Calculated properties

We ran r²SCAN+rVV10 on C30H20Cd3N14S12 [No. 2] and found that its CBM effective mass is 42.00 mₑ.
When Nb5Ge3B [P63/mcm] is calculated with r2SCAN, the Nb 4d partial density of states at the Fermi level per eV per Nb atom is 0.75, the Ge 4s partial density of states at the Fermi level per eV per Ge atom is 0.010, the Ge 4p partial density of states at the Fermi level per eV per Ge atom is 0.10 and the B 2p partial density of states at the Fermi level per eV per B atom is 0.13.